Calculated properties

We ran B3LYP on EuGa2Se4 [Fddd, orthorhombic] and found that its total moment μ_tot is 0.00 μB per formula unit.
We ran r²SCAN on Ti4NH3 [Cmmm, orthorhombic] and found that its net moment per formula unit is 0.00 μB.
When CdSnAs2 [R-3m, rhombohedral] is calculated with r2SCAN+rVV10, the total magnetic moment is 0.00 μB/formula unit.
When Mo3ZnSi5 [Fdd2, orthorhombic] is calculated with r²SCAN, the magnetic moment is 0.00 μB/formula unit.
We ran r2SCAN+rVV10 on Mg4HgAl2Te8 [I-4m2, tetragonal] and found that its total spin moment is 0.00 μB/formula unit.
When Ag2Ni2AsO6 [C2/m] is calculated with r²SCAN, the magnetic moment is 3.00 μB per formula unit.
We ran r²SCAN on Sc4GaO [Cmcm] and found that its total spin moment per formula unit is 0.00 μB.
We ran r²SCAN on NiPd2O3 [Pnma, orthorhombic] and found that its magnetic moment per formula unit is 0.00 μB.